Computed values

## rhombohedral CdHgS2 [R-3m]
MACE-MPA-0 (machine-learned potential) results
unit cell volume (hexagonal axes): 257.5 Å³
number of formula units Z: 3

## monoclinic RuOF3 [Cc]
HSE06 results
unit cell volume: 254.6 Å³
number of atoms in the cell: 20

## SrHN [Cmcm]
SevenNet-0 (machine-learned potential) results
unit cell volume: 185.8 Å³
number of formula units Z: 4

## tetragonal MnFe3 [P4/mmm]
r²SCAN results
unit cell volume: 48.56 Å³
number of atoms in the cell: 4
volume per atom: 12.14 Å³

## monoclinic Fr6H2BrF3 [Cm]
HSE06 results
unit cell volume (24 atoms): 851.0 Å³

## tetragonal CoF2 [P4_2/mnm]
PBEsol results
unit cell volume (6 atoms): 68.27 Å³
volume per atom: 11.38 Å³

## HfIr2 [Fd-3m]
optB88-vdW results
unit cell volume: 405.7 Å³
number of atoms in the cell: 24

## cubic CsSrI3 [Pm-3m]
PBE results
unit cell volume (5 atoms): 270.7 Å³